First-principles data

At the r²SCAN level, IrAlSi [P4/nmm] shows a unit cell volume (6 atoms) of 91.08 Å³.
At the optPBE-vdW level, Cs2KMoBrCl5 [I4mm] shows a unit cell volume of 658.8 Å³ and a number of formula units Z of 2.
According to MS2, alpha-cristobalite SiO2 [P41212] has a unit cell volume (12 atoms) of 172.2 Å³ and a volume per atom of 14.35 Å³.
At the r²SCAN level, corundum-type indium sesquioxide shows a unit-cell volume (hexagonal axes, Z = 6) of 382.6 Å³.
According to r²SCAN, Y3B [Cmcm] has a unit cell volume (16 atoms) of 408.5 Å³.
At the GGA-PBE level, V2STe2 [P3m1] shows a volume of the conventional unit cell (Z = 1) of 111.8 Å³.
According to DFT-LDA, Cu8In3Sn [R3m] has a unit cell volume (hexagonal axes, 36 atoms) of 505.1 Å³ and a volume per atom of 14.03 Å³.
At the PET-OMAD-S (machine-learned potential) level, cubic perovskite lanthanum aluminum oxide shows a conventional cell volume of 54.61 Å³ and a number of atoms in the cell of 5.
At the r²SCAN level, Ag2SnTe3 [Cmc21] shows a volume of the unit cell (24 atoms) of 808.0 Å³.
At the r2SCAN+rVV10 level, Co2S7 [P21/m] shows a conventional cell volume (Z = 2) of 322.4 Å³.
At the HSE level, Pb3SnS4 [Cmmm] shows a unit cell volume of 417.1 Å³, a number of atoms in the cell of 16 and a volume per atom of 26.07 Å³.
According to PET-OMat-S (machine-learned potential), Ti5VC6 [C2/m] has a conventional cell volume of 239.4 Å³ and a number of atoms in the cell of 24.
At the r²SCAN level, TiRh3 [Pm-3m] shows a cell volume V (Z = 1) of 55.80 Å³.
At the PET-OMat-S (machine-learned potential) level, Cd2SnGeAs4 [I-42m] shows a unit cell volume (16 atoms) of 448.5 Å³ and a volume per atom of 28.03 Å³.
According to r²SCAN, In2AsS [P4/mmm] has a cell volume V (4 atoms) of 89.44 Å³ and a volume per atom of 22.36 Å³.
At the SevenNet-0 (machine-learned potential) level, GeSi7 [R3m] shows a unit cell volume (hexagonal axes) of 498.2 Å³ and a number of atoms in the cell of 24.
At the r²SCAN level, Ag4Ru4O13 [F-43m] shows a volume of the conventional unit cell (Z = 4) of 1033 Å³ and a volume per atom of 12.30 Å³.
According to r²SCAN, β-germanium(IV) sulfide has a cell volume V (48 atoms) of 1346 Å³.
According to GGA-PBE, GeZr3O8 [P-4m2] has a unit cell volume (Z = 1) of 136.0 Å³ and a volume per atom of 11.34 Å³.
At the GGA-PBEsol level, Zr2Ir [I4/mcm] shows a unit cell volume (Z = 4) of 235.7 Å³.
According to MACE-MPA-0 (machine-learned potential), Al2PSb [R3m] has a unit cell volume (hexagonal axes) of 595.2 Å³, a number of formula units Z of 6 and a volume per atom of 24.80 Å³.
According to r2SCAN+rVV10, InVTe3 [Pc] has a cell volume V (Z = 16) of 2436 Å³ and a volume per atom of 30.45 Å³.
At the SevenNet-l3i5 (machine-learned potential) level, scheelite-type yttrium vanadate shows a volume of the conventional unit cell of 294.3 Å³ and a number of formula units Z of 4.
According to MACE-MPA-0 (machine-learned potential), Zr2NbIn [P4/mmm] has a unit cell volume of 85.86 Å³ and a number of atoms in the cell of 4.
At the r²SCAN level, BeSiAsP [Pmm2] shows a unit-cell volume (4 atoms) of 70.96 Å³.
According to r2SCAN+rVV10, GaMoTe2 [C2/m] has a conventional cell volume of 1566 Å³ and a number of formula units Z of 12.
At the DFT-LDA level, BP [Fmm2] shows a volume of the unit cell (8 atoms) of 127.6 Å³.
At the r²SCAN level, Sr2CoSbO6 [P21/c] shows a volume of the unit cell (Z = 2) of 247.8 Å³.
At the r²SCAN level, Lu2N [R-3m] shows a conventional cell volume (hexagonal axes) of 333.4 Å³ and a number of formula units Z of 6.
According to PET-OMAD-S (machine-learned potential), SrLaAg2P2 [P-3m1] has a unit cell volume (6 atoms) of 133.6 Å³.
At the r2SCAN+rVV10 level, C14H12O4S8 [P-1] shows a conventional cell volume (Z = 2) of 904.4 Å³.
According to r²SCAN, MgMnRhPt [F-43m] has a cell volume (16 atoms) of 235.0 Å³.